compound & space group & system & measured & method & remark & result \\
\hline
(01-12) Gd2Co7-type La2Ni7 surface & - & 2 Ni termination above LaNi2 & - & r²SCAN & - & E_vac − E_F 3.48 eV \\
CdZnSe2 & Pmn21 & interstitial Cd & - & r2SCAN+rVV10 with HSE06 band edges & further charges may be stable & ZPL position for hole capture by a center of charge +1 1.34 eV; structural relaxation energy after a defect of charge +1 captures a hole 0.39 eV; average vibrational quantum for hole capture by a center of charge +1 19 meV; Huang–Rhys factor (lower bound) for hole capture in the +1 charge state 20.3; classical energy barrier for hole capture by multiphonon emission at charge +1 0.58 eV; luminescence band maximum for radiative capture of a hole by the defect with charge +1 0.95 eV \\
La2PtCuAs2O2 & P-4m2 & - & - & r²SCAN & - & volume per atom 18.4 Å3/atom \\
Cs3Cr2H9 & P63/mmc & - & - & r²SCAN & - & n-type DOS effective mass 13 m_0; effective DOS N_c (T = 300 K) 1.1e+21 per cm³; energy of the next same-spin conduction band above the lowest conduction band 0.00 eV; density-of-states mass m_d* for holes 46 m_0; effective valence band density of states (300 K) 7.7e+21 per cm³; spacing between the uppermost valence band and the next one of like spin 0.00 eV \\
ZrCo5 & F-43m & - & - & r²SCAN & - & bulk modulus B_0 177 GPa \\
LuMn4Al8 & I4/mmm & - & Curie-Weiss temperature = 10 K (ThMn12 type) & r²SCAN & With all its spins parallel, the crystal lies 31 meV per spin above this order in r2SCAN, which is far less than in the model. So its spins don't follow the model, and none of these values can be relied on & mean-field critical temperature 1090 K; asymptotic Curie temperature -878 K; magnon bandwidth 353 meV; maximum magnon velocity v_max 120 km s⁻¹ \\
ZnTa2O5 & P-1 & - & - & r²SCAN & - & ρ 8.60 g/cc; formation energy with respect to competing phases 233 meV/atom; cohesive energy 6.42 eV/atom \\
Zr3NbZn4 & P4/mmm & - & - & r²SCAN & - & total magnetic moment per atom 0.00 μ_B/atom \\
GdAt2Cl & C2/m & - & - & r2SCAN+rVV10 & - & Néel temperature 1.4 K; mean-field critical temperature 5.0 K; asymptotic Curie temperature -5.6 K; magnon bandwidth 0.34 meV; maximum magnon velocity v_max 0.16 km s⁻¹ \\
Sc4GaCBi & Cmcm & - & - & r²SCAN & - & number of 2p electrons per carbon atom in filled states 3.5; carbon 2p band centre (filled states only, Fermi level at zero) -2.98 eV; number of 6s electrons per bismuth atom in filled states 1.6; bismuth 6s band centre (filled states only, Fermi level at zero) -11.71 eV; number of 6p electrons per bismuth atom in filled states 4.0; bismuth 6p band centre (filled states only, Fermi level at zero) -3.20 eV \\
V5Fe & Cmmm & - & - & r2SCAN + spin-orbit coupling & - & magnetocrystalline anisotropy energy per unit volume 0.076 MJ/m³; MAE 0.018 meV per magnetic atom \\
CaSnIrO6 & P-31c & at 600 K & - & r²SCAN & - & median speed of the phonons responsible for heat conduction along the hardest heat-flow direction 1.5 km s⁻¹; τ_median of heat carriers along the axis of smallest κ 7.1 ps \\
BaAu2Al2 & C2/c & - & - & r²SCAN & - & 46 component of the elastic stiffness tensor in Voigt notation 0.7 GPa \\
zinc-blende GaSb & - & - & a = 6.095 Å (zincblende, 77 K) & r2SCAN-L & - & lattice constant a 6.151 angstrom \\
YAg2Ge2 & I4/mmm & - & - & r²SCAN & - & electric field gradient V_zz at Y 2.22 ×10²¹ V/m²; asymmetry parameter of the electric field gradient at Y 0.00; electric field gradient V_zz at Ag -3.10 ×10²¹ V/m²; asymmetry parameter of the electric field gradient at Ag 0.00; electric field gradient V_zz at Ge 4.70 ×10²¹ V/m²; asymmetry parameter of the electric field gradient at Ge 0.00 \\
Al2In2N2PAs & Cm & - & - & HSE & - & electronic DOS in a window of about ±0.4 eV centered on the Fermi energy 0.072 states/eV per atom; energy of mixing ΔE_mix (reference states: In4N2PAs and Al4N2PAs, both in space group Cm) 9.958 meV/atom \\
MgHfN2 & I41/amd & +2.4% uniaxial strain along [100] & - & HSE & - & calculated band gap 1.74 eV \\
MgReF6 & R-3 & - & - & r²SCAN & - & mean Mg Bader volume 4.5 Å³; mean Re Bader volume 11.6 Å³; mean F Bader volume 14.8 Å³ \\
Sn2Se2S & Pm & - & - & DFT-LDA & - & electronic DOS in a window of about ±0.4 eV centered on the Fermi energy 0.375 states/eV per atom; energy of mixing ΔE_mix (reference states: Sn2Se3 and Sn2S3, both in space group R-3m) 3.662 meV/atom \\
CsRbSe3 & Cmc21 & - & - & r2SCAN+rVV10 & - & 44 component of the elastic stiffness tensor in Voigt notation 8.7 GPa; 55 component of the elastic stiffness tensor in Voigt notation 11.1 GPa; 66 component of the elastic stiffness tensor in Voigt notation 11.1 GPa \\
Ba2LaInSe5 & Cmc21 & - & - & r2SCAN+rVV10 & - & modulus of elasticity in shear 20.6 GPa; tensile modulus 52.3 GPa; Poisson's coefficient ν 0.27; ρ 5.52 g/cc; B 37.0 GPa; A_U 0.77 \\
NaSnP & P63mc & holes & - & r2SCAN + spin-orbit coupling & The undoped crystal's own electrons and holes change the coefficient by 10 μV/K or more up to 10¹⁹ per cm³ at 900 K, and the second set's often at heavier doping and lower temperature too. Those values hang on the gap, and on giving electrons and holes the same relaxation time. r2SCAN usually makes a gap too narrow. HSE06 gives these bands a gap of 1.04 eV & S at carrier concentration 1e+18 cm⁻³ and T = 600 K 628 μV K⁻¹; S at carrier concentration 1e+19 cm⁻³ and T = 600 K 432 μV K⁻¹; S at carrier concentration 1e+20 cm⁻³ and T = 600 K 235 μV K⁻¹; S at carrier concentration 1e+21 cm⁻³ and T = 600 K 63 μV K⁻¹ \\
EuYb2SbBr3 & P4/mmm & - & - & r2SCAN+rVV10 & - & magnitude of e²qQ/h at the Sb site 53.7 MHz; highest NQR transition frequency for Sb 16.1 MHz \\
2H-MoTe2 & P63/mmc & +4.5% shear strain between [1-100] and [0001] & - & rVV10 & - & energy relative to the unstrained structure 2.627 meV/atom; τ 0.657 GPa \\
1L ZrSe2/In (101) & - & - & - & r2SCAN+rVV10 with HSE06 band edges & this method failed a lab check: a barrier's change between two contacts, against spectra & Schottky barrier Φ_n 0.204 eV; Schottky barrier Φ_p 0.838 eV \\
HfVNi2Cu2Al2 & P-4m2 & - & - & r2SCAN + spin-orbit coupling & - & orbital magnetic moment of vanadium with spins along c 0.005 μ_B; μ_orb of V (spins ∥ b) 0.003 μ_B \\
CuRhAsO6 & P-31c & - & - & HSE & - & calculated band gap 0.08 eV \\
V3Mo2 & R-3m & - & - & GGA-PBEsol & - & minimum optical phonon frequency ω_min at the Γ point (imaginary modes negative) 207.7 cm⁻¹ \\
C8H20F6N4O6PRh2 & P-1 & - & - & HSE & - & maximum absolute local magnetic moment on Rh (atomic-sphere integration) 0.29 μ_B \\
SrB2S4 & Cccm & at 600 K & - & r²SCAN & - & single-grain lattice thermal conductivity κ_l (a axis, 100 nm grain) 7.9 W/m·K; grain-interior phonon thermal conductivity parallel to b at 100 nm grain size 1.6 W/m·K; κ_L along c in a single 100 nm grain 1.4 W/m·K \\
Cd2PbS2Te & I-4m2 & - & - & DD-PBE0 & - & calculated band gap 1.87 eV \\
Tl5Y3S12 & C2 & - & - & r²SCAN & the magnetic order is undecided & total magnetic moment per atom 0.03 μ_B/atom \\